When Ga2 In1 Sb3 (C222) is calculated with PET-OMat-S+D3(BJ) (machine-learned potential), the cell volume V is 738.9 Å³ and the number of atoms in the cell is 24.
We ran r2SCAN on N2 Te1 Zr2 (P3̄m1) and found that its volume of the unit cell (5 atoms) is 83.90 Å³.
We ran PBEsol on H1 Lu1 O1 Se1 (P2₁/m) and found that its unit cell volume is 123.8 Å³, its number of atoms in the cell is 8 and its volume per atom is 15.47 Å³.
When Ag1 As2 Li1 Sr2 (P6̄m2) is calculated with r²SCAN+D4, the unit cell volume is 145.0 Å³, the number of atoms in the cell is 6 and the volume per atom is 24.17 Å³.
We ran PBEsol on O7 Sc2 Sn2 (C2/m) and found that its conventional cell volume is 316.6 Å³ and its number of formula units Z is 2.
We ran r2SCAN on Am6 O12 W1 (R3̄) and found that its unit cell volume (hexagonal axes, Z = 3) is 838.5 Å³.
We ran r²SCAN+U+rVV10 on CsCu3O4 (P4/mmm) and found that its unit-cell volume is 139.7 Å³ and its number of formula units Z is 1.
We ran PET-MAD-S 1.6 (machine-learned potential) on Lu1 O7 Si2 Y1 (C2) and found that its cell volume V is 280.6 Å³ and its number of formula units Z is 2.
When Hf1 Mn1 O3 (R3̄) is calculated with B3PW91, the volume of the unit cell (hexagonal axes, 30 atoms) is 365.4 Å³.
We ran r²SCAN+rVV10 on BaCu2SnTe4 (Ama2) and found that its volume of the unit cell (Z = 4) is 1010 Å³ and its volume per atom is 31.55 Å³.
When Pt2 S1 Se4 Ta1 Te1 (Cm) is calculated with HSE06+D3(BJ), the unit cell volume (18 atoms) is 370.3 Å³ and the volume per atom is 20.57 Å³.
When Li5HF4 (R-3m) is calculated with r2SCAN, the unit-cell volume (hexagonal axes) is 237.0 Å³, the number of formula units Z is 3 and the volume per atom is 7.901 Å³.
We ran r²SCAN+rVV10 on I6 K3 Sm1 (P2₁/c) and found that its volume of the conventional unit cell (Z = 2) is 864.6 Å³.
We ran r2SCAN on cubic Laves phase YbIr₂ (remark: doubtful: two programs disagree under PBEsol) and found that its cell volume V (Z = 8) is 417.1 Å³ and its volume per atom is 17.38 Å³.
When TiAg2Al (Fm-3m) is calculated with EAM (force field), the cell volume (16 atoms) is 286.9 Å³.
When Cu2 Li1 (P6/mmm) is calculated with PBE, the cell volume is 37.80 Å³ and the number of atoms in the cell is 3.